Simulation summary

With r2SCAN meta-GGA, we obtain for SnGaPdIrSr in No. 129 a field gradient Vzz (Sn) of -5.25 ×10²¹ V/m² and a field gradient's asymmetry (Sn) of 0.00.
Calculations on W₂InNaO₈ in No. 13 (at 300 K) with r2SCAN meta-GGA yield a median speed (heat carriers along the worst direction) of 1.2 km/s and a median lifetime (heat carriers along the worst direction) of 11 ps.
Calculations on MnTbO₄ in No. 141 with r2SCAN+U yield a hole mass (in the ab plane) of 5.0 m_e and a hole mass (along c) of 4.9 m_e.
With r2SCAN meta-GGA, we obtain for AcIrSbO in P4/nmm an electrons per atom (filled shells, Ac 6d) of 1.4, a band centre from the Fermi level (filled shells, Ac 6d) of -4.48 eV, an electrons per atom (filled shells, Ac 5f) of 0.5, a band centre from the Fermi level (filled shells, Ac 5f) of -3.95 eV, an electrons per atom (filled shells, Ir 5d) of 8.2 and a band centre from the Fermi level (filled shells, Ir 5d) of -3.32 eV.
With r2SCAN meta-GGA, we obtain for In₅Ag₂Ba in No. 71 an absorption of a small sphere in water (400 to 700 nm) of 14 μm²/μm³ and an absorption of a small sphere in water (700 to 1350 nm) of 2.9 μm²/μm³.
With r2SCAN meta-GGA, we obtain for ZnCu₂SiS₄ in No. 31 a band gap's slope at 300 K of -0.40 meV/K, a band gap's zero point shift of -121 meV, a band gap's shift at 300 K of -187 meV, a band gap's change from 0 to 300 K of -66 meV and a mean electronic permittivity of 6.70.
With r2SCAN+rVV10, we obtain for TcTlH₂Cl₈ in No. 12 an energy above hull of 35 meV/atom, a cohesive energy of 2.90 eV/atom, a density of 3.48 g/cm³ and a formation energy with spin-orbit coupling of -0.877 eV/atom.
With r2SCAN meta-GGA, we obtain for Ca₃S₂Se in No. 71 a computed band gap of 2.64 eV.
Calculations on a neutral vacant Fe site (Vac(Fe)) (site 2 of 2) in PtCoFe₂ in No. 119 (36-atom cell, from the pure elements) with r2SCAN+rVV10 (remark: doubtful: it includes the strain energy of another functional's geometry) yield a formation energy of 1.51 eV.
Calculations on Mn₂Yb₂O₇ pyrochlore with r2SCAN+U yield an other spins edge below the valence band top of 0.33 eV and an other spins edge above the conduction band bottom of 0.55 eV.
With r2SCAN meta-GGA, we obtain for Co₂La₂Ge₂C in No. 12 a magnetic moment of 0.00 μB per atom.
Calculations on the (101̄3) surface plane of AlLu₄N₃ in No. 194 with r2SCAN+rVV10 (remark: perhaps lowered by a distortion) yield a surface energy of 1.97 J/m².